First-principles data

Li2GeO3 (lithium metagermanate) (Pna21)
functional: r²SCAN, for one domain at 0 K
abs(d33): 5.9 pC/N

Li2HPO4 (lithium hydrogen phosphate) (Pmn21)
functional: r²SCAN, for one domain at 0 K
abs(d33): 23.6 pC/N

ordered Na0.5Li0.5I (Pmn21)
functional: r²SCAN, for one domain at 0 K
abs(d33): 65.3 pC/N

Ca2 N1 P1 Sr1 (Cc)
functional: r²SCAN, for one domain at 0 K
abs(d33): 22.1 pC/N

B2 O12 Rb3 Ta3 (P-62m)
functional: r²SCAN, for one domain at 0 K
abs(d33): 0.0 pC/N

As2 Ca2 Cd1 (Cmc21)
functional: r²SCAN+rVV10, for one domain at 0 K
abs(d33): 28.4 pC/N

As1 F6 Sb1 (Fdd2)
functional: r²SCAN, for one domain at 0 K
abs(d33): 17.1 pC/N

K2ReH9 (potassium nonahydridorhenate(VII)) (P-62m)
functional: r²SCAN, for one domain at 0 K
abs(d33): 0.0 pC/N